compound; symmetry; method; result
GeBiSbTe4; R3m, no. 160; rVV10; "conventional cell volume (hexagonal axes) 701.8 Å³; number of atoms in the cell 21; volume per atom 33.42 Å³"
Ca2PdPt3Al4; P-4m2; r²SCAN; conventional cell volume (10 atoms) 187.0 Å³
Sr3Mg2Pd4; C2/m, no. 12; r²SCAN; "conventional cell volume 443.7 Å³; number of formula units Z 2"
PdCu6Al7; P2/m, no. 10; GGA-PBEsol; unit cell volume (Z = 1) 182.7 Å³
Mg2TeSe; P6_3/mmc, no. 194; r²SCAN+rVV10; volume of the conventional unit cell (8 atoms) 184.9 Å³
Hf4RuCo; I422, no. 97; r²SCAN+rVV10; volume of the unit cell (Z = 2) 222.6 Å³
C14 ZrFe2; P6_3/mmc, no. 194; r²SCAN; "volume of the conventional unit cell (12 atoms) 180.0 Å³; volume per atom 15.00 Å³"
BaTa4O6; P4/mmm, no. 123; r²SCAN; "unit cell volume 143.1 Å³; number of formula units Z 1"
Ta2NbAu; P4/mmm; r²SCAN; "volume of the conventional unit cell 71.00 Å³; number of formula units Z 1"
Ru2CoPdSi8; R3m, no. 160; MACE-MPA-0 (machine-learned potential); "volume of the conventional unit cell (hexagonal axes) 536.3 Å³; number of formula units Z 3"
C5H4N2O3S2; P-1, no. 2; r²SCAN+rVV10; unit cell volume (Z = 2) 340.4 Å³
beta-InSe; -; LDA; volume of the conventional unit cell (Z = 4) 225.1 Å³
HfTiO4; P-4m2, no. 115; r²SCAN; "unit cell volume 62.33 Å³; number of atoms in the cell 6"
FeSbSe; P21/c; SevenNet-l3i5 (machine-learned potential); "volume of the unit cell 219.1 Å³; number of formula units Z 4"
TaNb5N6; P-62m, no. 189; MACE-MPA-0 (machine-learned potential); "volume of the conventional unit cell (12 atoms) 131.1 Å³; volume per atom 10.92 Å³"
ScB3N4; P-43m, no. 215; PET-OMAD-S (machine-learned potential); "unit cell volume 61.97 Å³; number of formula units Z 1"
CuHgInTe2S; P1, no. 1; GGA-PBEsol; "conventional cell volume 335.3 Å³; number of formula units Z 2; volume per atom 27.94 Å³"
Cu3S2; R32, no. 155; MACE-MPA-0 (machine-learned potential); conventional cell volume (hexagonal axes, 15 atoms) 234.1 Å³
TiAg2Al; P4mm, no. 99; PET-OMAD-S (machine-learned potential); "cell volume 64.44 Å³; number of atoms in the cell 4"
MoMnCo6; Pmm2, no. 25; r²SCAN; conventional cell volume (Z = 1) 92.40 Å³
K6Cl5Br; P2/m, no. 10; GGA-PBE; "volume of the conventional unit cell 394.9 Å³; number of atoms in the cell 12"
KFeF6; R-3, no. 148; PET-OMat-S (machine-learned potential); "volume of the unit cell (hexagonal axes) 365.4 Å³; number of atoms in the cell 24"
Cu6ZnGe; P-6m2, no. 187; SevenNet-0 (machine-learned potential); "cell volume V 100.2 Å³; number of atoms in the cell 8"
Cd4ZnS2Se3; Imm2, no. 44; r²SCAN; "unit cell volume 521.3 Å³; number of formula units Z 2"